DFT results

With DFT-PBEsol, we obtain for ordered Ni2Ge0.5Si0.5 (space group P-6m2) a cell volume of 66.07 Å³ and a number of atoms in the cell of 6. Calculations on MoWSe2Te2 (space group P3m1) with r²SCAN+rVV10 yield a unit cell volume (6 atoms) of 138.5 Å³. With DFT (r2SCAN), we obtain for Sc2GaCu3O6 (space group C2/m) a unit cell volume of 293.2 Å³, a number of formula units Z of 2 and a volume per atom of 12.22 Å³. With DFT (r2SCAN), we obtain for MnAu2Zn5 (space group I4/mmm) a cell volume (Z = 2) of 238.7 Å³ and a volume per atom of 14.92 Å³. With DFT-PBEsol, we obtain for GeBi2S2Te2 (space group Imm2) a cell volume of 405.5 Å³ and a number of formula units Z of 2. Calculations on LaPd7 (space group P63/mmc) with DFT (r2SCAN) yield a volume of the unit cell of 265.8 Å³, a number of formula units Z of 2 and a volume per atom of 16.61 Å³. With DFT (r2SCAN), we obtain for Al6Sb5As (space group P-62m) a volume of the conventional unit cell of 270.2 Å³ and a number of atoms in the cell of 12. Calculations on LiMnAuAl (space group F-43m) with DFT (r2SCAN) yield a unit-cell volume of 236.5 Å³, a number of atoms in the cell of 16 and a volume per atom of 14.78 Å³. Calculations on ordered Mn8Si0.5Ge0.5 (space group C2/m) with AM05 yield a unit cell volume (36 atoms) of 379.0 Å³. With DFT (r2SCAN), we obtain for CsGdO2 (space group P63/mmc) a conventional cell volume (8 atoms) of 152.7 Å³ and a volume per atom of 19.09 Å³. With r²SCAN+rVV10, we obtain for AgInSnBr6 (space group P42nm) a unit cell volume of 560.7 Å³ and a number of atoms in the cell of 18. Calculations on Nb5Te4 (space group I4/m) with DFT (r2SCAN) yield a cell volume V (Z = 2) of 399.7 Å³. Calculations on Al2B2N3As (space group R3m) with PBE+D3(BJ) yield a volume of the conventional unit cell (hexagonal axes, 24 atoms) of 244.2 Å³. With r²SCAN+rVV10, we obtain for BaTa16Re6As4 (space group P4/mmm) a volume of the conventional unit cell (27 atoms) of 494.9 Å³. With DFT (r2SCAN), we obtain for ordered Rb0.25Li0.75F (space group P-62c) a unit-cell volume (16 atoms) of 232.3 Å³. Calculations on TiWC2 (space group P63/mmc) with DFT (r2SCAN) yield a cell volume (8 atoms) of 80.88 Å³.